Calculations on NaCaVO4 [Cmcm] with r2SCAN yield a Pugh's ratio B/G of 2.12, a longitudinal speed of sound of 6.53 km s⁻¹, a S-wave velocity VS of 3.51 km s⁻¹, an average speed of sound of 3.92 km s⁻¹, a Debye temperature of 486 K and a κL,min of 1.3 W m-1 K-1.

With r2SCAN, we obtain for CoSF [P2/m] a Pugh's ratio B/G of 1.87, a longitudinal speed of sound of 6.03 km s⁻¹, a S-wave velocity VS of 3.37 km s⁻¹, an average speed of sound of 3.75 km s⁻¹, a Debye temperature of 470 K and a κL,min of 1.3 W m-1 K-1.

Calculations on Sn3Sc7C2 [Cmmm, no. 65] with r2SCAN (remark: metallic, and in good metals electrons carry most of the heat) yield a Pugh's ratio B/G of 1.69, a longitudinal speed of sound of 5.68 km s⁻¹, a S-wave velocity VS of 3.27 km s⁻¹, an average speed of sound of 3.63 km s⁻¹, a Debye temperature of 403 K and a κL,min of 0.94 W m-1 K-1.

With r2SCAN, we obtain for Ru(TeO3)2 [P21/c] a Pugh's ratio B/G of 1.94, a longitudinal speed of sound of 3.22 km s⁻¹, a S-wave velocity VS of 1.78 km s⁻¹, an average speed of sound of 1.98 km s⁻¹, a Debye temperature of 233 K and a κL,min of 0.59 W m-1 K-1.

Calculations on ordered Mg0.25Zn0.75O [Cm, no. 8] with r2SCAN yield a Pugh's ratio B/G of 3.25, a longitudinal speed of sound of 6.35 km s⁻¹, a S-wave velocity VS of 2.97 km s⁻¹, an average speed of sound of 3.34 km s⁻¹, a Debye temperature of 437 K and a κL,min of 1.3 W m-1 K-1.

With r2SCAN, we obtain for GaMnCu2Se4 [I-42m, no. 121] (remark: metallic, and in good metals electrons carry most of the heat) a Pugh's ratio B/G of 3.41, a longitudinal speed of sound of 4.12 km s⁻¹, a S-wave velocity VS of 1.89 km s⁻¹, an average speed of sound of 2.13 km s⁻¹, a Debye temperature of 226 K and a κL,min of 0.56 W m-1 K-1.

With r2SCAN, we obtain for RhSrAsO6 [P312, no. 149] a Pugh's ratio B/G of 2.28, a longitudinal speed of sound of 5.94 km s⁻¹, a S-wave velocity VS of 3.13 km s⁻¹, an average speed of sound of 3.50 km s⁻¹, a Debye temperature of 441 K and a κL,min of 1.2 W m-1 K-1.

With r2SCAN, we obtain for LaCuZn11 [C2/m] (remark: metallic, and in good metals electrons carry most of the heat) a Pugh's ratio B/G of 1.69, a longitudinal speed of sound of 4.64 km s⁻¹, a S-wave velocity VS of 2.67 km s⁻¹, an average speed of sound of 2.96 km s⁻¹, a Debye temperature of 354 K and a κL,min of 0.89 W m-1 K-1.

Calculations on MnGeSe3 [P21/m, no. 11] with r2SCAN+rVV10 (remark: metallic, and in good metals electrons carry most of the heat) yield a Pugh's ratio B/G of 1.94, a longitudinal speed of sound of 3.42 km s⁻¹, a S-wave velocity VS of 1.89 km s⁻¹, an average speed of sound of 2.10 km s⁻¹, a Debye temperature of 224 K and a κL,min of 0.51 W m-1 K-1.

Calculations on C6H16Cu2N2O12 [P-1, no. 2] with r2SCAN+rVV10 yield a Pugh's ratio B/G of 2.30, a longitudinal speed of sound of 4.20 km s⁻¹, a S-wave velocity VS of 2.20 km s⁻¹, an average speed of sound of 2.46 km s⁻¹, a Debye temperature of 357 K and a κL,min of 1.1 W m-1 K-1.

Calculations on C12H11CdCl2N5O3 [P-1, no. 2] with r2SCAN+rVV10 yield a Pugh's ratio B/G of 2.16, a longitudinal speed of sound of 3.64 km s⁻¹, a S-wave velocity VS of 1.95 km s⁻¹, an average speed of sound of 2.17 km s⁻¹, a Debye temperature of 293 K and a κL,min of 0.86 W m-1 K-1.

Calculations on In9Co2Sr [P6/mmm, no. 191] with r2SCAN (remark: metallic, and in good metals electrons carry most of the heat) yield a Pugh's ratio B/G of 1.94, a longitudinal speed of sound of 3.82 km s⁻¹, a S-wave velocity VS of 2.11 km s⁻¹, an average speed of sound of 2.35 km s⁻¹, a Debye temperature of 246 K and a κL,min of 0.55 W m-1 K-1.

Calculations on GaAu11Sr [C2/m, no. 12] with r2SCAN (remark: metallic, and in good metals electrons carry most of the heat) yield a Pugh's ratio B/G of 6.14, a longitudinal speed of sound of 2.99 km s⁻¹, a S-wave velocity VS of 1.09 km s⁻¹, an average speed of sound of 1.24 km s⁻¹, a Debye temperature of 138 K and a κL,min of 0.40 W m-1 K-1.

Calculations on MnV [Pm-3m, no. 221] with r2SCAN (remark: metallic, and in good metals electrons carry most of the heat) yield a Pugh's ratio B/G of 1.08, a longitudinal speed of sound of 5.47 km s⁻¹, a S-wave velocity VS of 3.52 km s⁻¹, an average speed of sound of 3.86 km s⁻¹, a Debye temperature of 487 K and a κL,min of 1.2 W m-1 K-1.

Calculations on LiP [P21/c, no. 14] with r2SCAN yield a Pugh's ratio B/G of 1.48, a longitudinal speed of sound of 6.34 km s⁻¹, a S-wave velocity VS of 3.78 km s⁻¹, an average speed of sound of 4.19 km s⁻¹, a Debye temperature of 498 K and a κL,min of 1.2 W m-1 K-1.

Calculations on Nb3Te4 [C2/m, no. 12] with r2SCAN (remark: metallic, and in good metals electrons carry most of the heat) yield a Pugh's ratio B/G of 1.60, a longitudinal speed of sound of 4.10 km s⁻¹, a S-wave velocity VS of 2.39 km s⁻¹, an average speed of sound of 2.65 km s⁻¹, a Debye temperature of 271 K and a κL,min of 0.58 W m-1 K-1.